We ran GGA-PBE on La2CuVO6 in P4/mmm (remark: another spin order may be lower) and found that its magnetic moment per formula unit is 0.83 μB. When LiNd<sub>2</sub>AgP<sub>4</sub> in P-4m2 is calculated with GGA-PBE (remark: another spin order may be lower), the total moment μ<sub>tot</sub> is 5.88 μB per formula unit.